Simulation summary

Sr₃Cr₂O₈(100) [C2], film 12.9 angstroms in thickness
functional: PBEsol
magnetization M: 0.2 μ_B/atom

Ba₃YGa₂O₈ [C2/m]
functional: r²SCAN
magnetization M: 0.1 μ_B/atom

EuSbBS₄ [Pnma]
functional: r²SCAN
magnetization M: 1.0 μ_B/atom

UFe2Ge2 [I4/mmm]
functional: PBEsol
remark: doubtful
magnetization M: 0.2 μ_B/atom

Gd₂IrHg [P4/mmm]
functional: r²SCAN+rVV10
magnetization M: 3.6 μ_B/atom

β-CoAl
functional: r²SCAN-L
magnetization M: 0.0 μ_B/atom

Li₂Ge₂Te₃ [Cm]
functional: r²SCANh
magnetization M: 0.0 μ_B/atom

Ag₆NiF₁₂ [R3̄]
functional: r²SCAN+U
magnetization M: 0.1 μ_B/atom

YbSbI₆ [C2]
functional: r²SCAN+rVV10
magnetization M: 0.0 μ_B/atom

RuCo [Pmma], fixed RuIr cell
functional: BLYP
magnetization M: 0.7 μ_B/atom

MnFe₃Co₃ [Fmm2], -1.2% [010] uniaxial strain
functional: PBEsol
magnetization M: 2.0 μ_B/atom

LaYRu₄ [R3m]
functional: r²SCAN
magnetization M: 0.0 μ_B/atom

Rb₂USnSe₄ [P2/m]
functional: r²SCAN+rVV10
magnetization M: 0.0 μ_B/atom

YZrCu₂ [P4/mmm]
functional: r²SCAN
magnetization M: 0.0 μ_B/atom

K₂AuU₂Se₆ [C2/m]
functional: r²SCAN+rVV10
magnetization M: 0.0 μ_B/atom

Co₂Ag₂Ir₃ [Cm], biaxial ε∥ = +0.8%, (001) plane
functional: PBEsol
magnetization M: 0.6 μ_B/atom